Simulation summary

r²SCAN gives the Co-Ni-Pd compound Co₂Ni₅Pd (space group No. 55) a site moments (Co) of 2.11 μB and a site moments (Pd) of 0.28 μB.
r²SCAN gives lithium cerium fluoride (LiCeF₅) (space group No. 88) a shear modulus of 32.9 GPa, a Young's modulus of 82.8 GPa, a Poisson ratio of 0.26, a density of 4.54 g/cm³, a hydrostatic bulk modulus of 56.7 GPa and a universal anisotropy index of 1.5.
PBEsol gives barium zinc oxide (Ba₄ZnO₅) (space group No. 79) a lowest optical phonon at the zone centre (negative if imaginary) of -154.1 cm⁻¹.
r²SCAN gives samarium actinium beryllium oxide (SmAcBe₂O₅) (space group No. 5) a density of 7.66 g/cm³ and an energy above competing phases of 26 meV/atom.
r²SCAN gives iridium zirconium silicide (Ir₂ZrSi) (space group No. 63) a volume of 16 Å³ per atom.
r²SCAN gives the Pd-Ag-Bi compound Pd₄AgBi (space group No. 12) a nearest neighbours (Pd–Pd) of 2.81 Å, a nearest neighbours (Pd–Ag) of 2.83 Å and a nearest neighbours (Pd–Bi) of 2.87 Å.
HSE06 predicts that the (103) facet of silver indium gallium selenide (Ag₃InGa₂Se₆) (space group No. 82) (top layer 3 Ag, then 2 Se, from the bulk band edges) has a surface electron affinity of 4.6 eV.
r2SCAN with HSE06 band edges gives TiC on top of AlGaAs₂(110) (remark: this method failed a lab check: a barrier's change between two contacts on one III–V crystal; this method failed a lab check: a barrier's change between two nitrides or other such compounds on Si or Ge) an electron barrier of 0.70 eV and a hole barrier of 1.04 eV.
SG4 predicts that yttrium aluminum telluride (Y₃AlTe₆) (space group No. 148) (with the lattice vectors of Sc₃AlTe₆) has a density of states within about 0.2 eV of the Fermi level of 0.181 states/eV per atom.
HSE12+SOC gives the (001) facet of yttrium lead telluride (Y₂PbTe₄) (space group No. 12) (film thickness 6.8 Å) (remark: doubtful: it includes the strain energy of another functional's geometry) a surface energy of 0.6 J/m².
r²SCAN predicts that the (110) surface of MgAgAu4 (space group C2/m) (ending in half a plane of Ag over Au) has a surface energy of 1.1 J/m².
BEEF-vdW predicts that a (112̄0)-oriented Ca₂NH surface (space group No. 166) (film thickness 10.6 Å) (remark: doubtful: it includes the strain energy of another functional's geometry) has a surface energy of 1.2 J/m².
r2SCAN+rVV10 gives CaLa2Te3 (space group P-3m1) a colour CIELAB (L*) of 46, a colour CIELAB (a*) of 6, a colour CIELAB (b*) of -2 and a colour CIELAB (C*) of 7.
r2SCAN, for its lowest face predicts that RbSc9Zr4O2 (space group P-6m2) has a work function of 2.71 eV.
r2SCAN+U gives barium cobalt rhenium oxide (Ba₄CoRe₂O₁₂) (space group No. 166) (for T = 300 K) a frequency below which heat is carried (50%) of 55 cm-1 and a frequency below which heat is carried (90%) of 290 cm-1.
r²SCAN gives yttrium nickel germanide (Y₃Ni₂Ge₂) (space group No. 71) a plasma frequency of 2.76 eV, a rms Fermi velocity of 3.01 ×10⁵ m/s, a resistivity times mean free path of 21.0 ×10⁻¹⁶ Ω m², a lowest plasma frequency of 1.92 eV, a highest plasma frequency of 3.54 eV and a resistivity times mean free path along best axis of 13.4 ×10⁻¹⁶ Ω m².
r²SCAN gives rubidium silver indium telluride (RbAgIn₂Te₄) (space group No. 15) a formation energy of -0.6 eV per atom.
optPBE-vdW gives C₃S₂ (space group No. 64) a lowest optical phonon at the zone centre (negative if imaginary) of 24.76 cm⁻¹.
r2SCAN with HSE06 band edges gives IrTe2 on GaSb(001) (remark: this method failed its lab check) an electron barrier of 0.55 eV and a hole barrier of -0.01 eV.
r2SCAN+rVV10 gives C₂₂H₂₈I₂N₄Ni (space group No. 2) a quadrupole coupling size (I) of 878 MHz and a highest NQR line (I) of 260 MHz.
r²SCAN predicts that MnPd2 (space group C2/m) has a bulk modulus of 152 GPa.
r²SCAN gives NaPF₆·H₂O (space group No. 52) an electrons per atom (filled shells, F 2p) of 5.6 and a band centre from the valence band top (filled shells, F 2p) of -3.05 eV.
HSE06 predicts that RbCr5Se8 (space group C2/m) has a calculated band gap of 0.9 eV.
PBEsol gives a (110)-oriented Y₂TeSe surface (space group No. 99) (film thickness 8.7 Å) a mean distance to the nearest neighbour of 2.840 Å, a distance between the film's outermost nuclei of 6.617 Å and a shortest distance between two atoms of 2.664 Å.
r2SCAN+rVV10 predicts that lanthanum scandium telluride (LaScTe₂) (space group No. 166) has a colour CIELAB (L*) of 46, a colour CIELAB (a*) of 19, a colour CIELAB (b*) of -8 and a colour CIELAB (C*) of 20.
r²SCAN gives HfNb5 (space group Cmmm) a mean Bader charge (Hf) of 0.71 e and a mean Bader charge (Nb) of -0.14 e.
r2SCAN+rVV10 shifted to the HSE06 gap gives Li₂InSbBr₆ (space group No. 148) a refractive index at 589 nm (across c) of 2.37 and a refractive index at 589 nm (along c) of 2.45.
r²SCAN gives the Ti-Ni-Pd compound Ti₄Ni₃Pd₂ (space group No. 12) (remark: metallic, and in good metals electrons carry most of the heat) a bulk over shear modulus of 3.29, a longitudinal sound speed of 5.56 km/s, a transverse sound speed of 2.59 km/s, a mean sound speed of 2.91 km/s, a Debye temperature of 361 K and a minimum lattice thermal conductivity of 1.0 W/(m K).
r2SCAN + SOC predicts that römerite (Fe₃(SO₄)₄·14H₂O) has a magnetic anisotropy constant of 0.13 MJ/m³, a magnetic anisotropy energy of 0.16 meV per magnetic atom, a magnetic anisotropy field of 1.2 T, a magnetic hardness parameter of 1.45, a bound on the energy product of 15 kJ/m³ and a spin magnetisation of 0.28 T.
r²SCAN gives the Co-Pt compound CoPt₅ (space group No. 12) a plasma frequency of 6.32 eV, a rms Fermi velocity of 5.22 ×10⁵ m/s, a resistivity times mean free path of 7.27 ×10⁻¹⁶ Ω m², a lowest plasma frequency of 5.36 eV, a highest plasma frequency of 7.26 eV and a resistivity times mean free path along best axis of 5.54 ×10⁻¹⁶ Ω m².
r²SCAN gives Ce2Np2N7 (space group Fd-3m) a nearest neighbours (Np–N) of 2.11 Å and a nearest neighbours (Ce–N) of 2.32 Å.
r²SCAN predicts that the Pt-Au-In compound Pt₂AuIn (space group No. 47) has a mean interband ε2 from 800 to 2500 nm of 26.